crystal, space group, case, functional, result
tetragonal Rb3RuOF5, I4mm, -, DFT (r2SCAN), NN Ru–O separation 1.77 Å; NN Ru–F separation 1.99 Å; NN Rb–F separation 2.60 Å
orthorhombic La3Rh3Ga, Cmcm, -, DFT (r2SCAN), reflectance dip wavelength 400 nm; reflectivity at the dip 49 %
orthorhombic KHg2InSe4, I222, -, r2SCAN+rVV10, ΔE_hull 18 meV per atom; cohesive energy (E_coh) 2.65 eV atom⁻¹; density ρ 6.01 g cm⁻³; formation energy E_f calculated with spin–orbit coupling (SOC) -0.669 eV atom⁻¹
cubic Ho10Mn13C18, I-43m, -, DFT (r2SCAN), electron occupation of the 5d subshell per holmium atom 2.1; electron occupation of the 3d subshell per manganese atom 5.7; band center ε_3d − E_F of occupied Mn states -2.89 eV; electron occupation of the 2p subshell per carbon atom 3.3; band center ε_2p − E_F of occupied C states -3.94 eV
rhombohedral Mn4Co11Ge5, R-3m, -, DFT (r2SCAN), d ln μ/d ln V of the magnetic moment μ 0.76; bulk modulus of elasticity 189 GPa
ScGaS3, Pnma, -, DFT (r2SCAN), electron–LO-phonon coupling constant α_e 1.94; polaron binding energy for electrons 87 meV; average LO phonon energy 44 meV
monoclinic C7H6Cl2N4, P21/c, "S_Cl defect, site 4e at 0.39 0.1 0.78, in equilibrium with the phases into which the crystal would decompose", r2SCAN+rVV10 with HSE06 band edges, ΔE_f(q = +1) with the Fermi energy at the VBM 1.14 eV; ΔE_f(q = 0) with the Fermi energy at the VBM 1.75 eV; ΔE_f(q = -1) with the Fermi energy at the VBM 3.94 eV
tetragonal Zn2OS, I-42d, -, the relaxation of a second structure type (r2SCAN), DFT energy gap shift ΔE_g (initial phase → α-NaFeO2-type polymorph) -1.72 eV; V(α-NaFeO2 type)/V(original phase) − 1 -15.7 %